compound, symmetry, theory, remark, result
orthorhombic BaGePt₄Sb₃Sr, "I2₁2₁2₁, no. 24", SevenNet-l3i5 (machine-learned potential), -, unit cell volume 947.4 Å³; number of atoms in the cell 40
orthorhombic CsF₆FeLi₂, "Immm, no. 71", DFT (r2SCAN), -, unit cell volume 289.6 Å³; number of atoms in the cell 20; volume per atom 14.48 Å³
CdMnTe2, Pmm2, MACE-MPA-0 (machine-learned potential), not the ground state, unit cell volume 418.2 Å³; number of formula units Z 3
triclinic cobalt metavanadate (CoV₂O₆), "P-1, no. 2", r2SCAN+U, -, unit cell volume (Z = 2) 264.6 Å³
rhombohedral KNdO₂, "R-3m, no. 166", MACE-MPA-0 (machine-learned potential), -, unit cell volume (hexagonal axes) 220.4 Å³; number of atoms in the cell 12
spinel zinc gallate, "Fd-3m, no. 227", rVV10, -, unit cell volume (Z = 8) 613.6 Å³
cubic AuBa₂S₆Sc, "Fm-3m, no. 225", DFT (r2SCAN), -, unit cell volume 958.4 Å³; number of atoms in the cell 40
magnetoplumbite-type calcium hexaaluminate, -, r2SCAN+rVV10, -, unit cell volume 581.1 Å³; number of formula units Z 2; volume per atom 9.080 Å³
ScAsO3, P21/m, DFT (r2SCAN), -, unit cell volume (10 atoms) 162.9 Å³
Sr4PdTi3O12, P-1, DFT (r2SCAN), -, unit cell volume 238.8 Å³; number of formula units Z 1; volume per atom 11.94 Å³
tetragonal Hf₂MoSb, "P4/mmm, no. 123", PET-OMat-S (machine-learned potential), -, unit cell volume 80.17 Å³; number of atoms in the cell 4
cubic BaNa₂Sn, "Fm-3m, no. 225", DFT (r2SCAN), -, unit cell volume (16 atoms) 491.2 Å³; volume per atom 30.70 Å³
trigonal ordered In₀.₅Sc₀.₅N, "P3m1, no. 156", DFT (r2SCAN), -, unit cell volume (16 atoms) 226.4 Å³; volume per atom 14.15 Å³
monoclinic AlInS₆Sc₂, "Cm, no. 8", rev-vdW-DF2, -, unit cell volume 422.8 Å³; number of formula units Z 2
Sr3P4, Fdd2, r2SCAN+rVV10, -, unit cell volume 1441 Å³; number of atoms in the cell 56
hexagonal BaTe₃Zr, "P6₃/mmc, no. 194", DFT (PBE), -, unit cell volume 348.8 Å³; number of formula units Z 2
trigonal C₇Sn, "P3m1, no. 156", GFN1-xTB (tight binding), -, unit cell volume (Z = 1) 59.76 Å³
trigonal CsFeH₆RbZn, "P3m1, no. 156", DFT (r2SCAN), -, unit cell volume (Z = 1) 147.8 Å³
monoclinic Ca₉Lu₂O₁₂, "C2/m, no. 12", hybrid DFT (HSE06), -, unit cell volume (Z = 4) 1310 Å³; volume per atom 14.24 Å³
tetragonal As₄CuTi₂, "P-4m2, no. 115", MACE-MPA-0 (machine-learned potential), -, unit cell volume (7 atoms) 117.3 Å³
orthorhombic Hf₂Pd₃Zn₆Zr, "Imm2, no. 44", hybrid DFT (HSE06), -, unit cell volume (Z = 2) 387.4 Å³
NbReB4, P-6m2, DFT (LDA), -, unit cell volume 109.1 Å³; number of formula units Z 2
orthoferrite ytterbium ferrite, "Pnma, no. 62", DFT (PBEsol), -, unit cell volume 204.6 Å³; number of atoms in the cell 20; volume per atom 10.23 Å³
hexagonal Be₄Ge₄Hf₃Lu, "P-6m2, no. 187", DFT (PBEsol), -, unit cell volume 177.6 Å³; number of formula units Z 1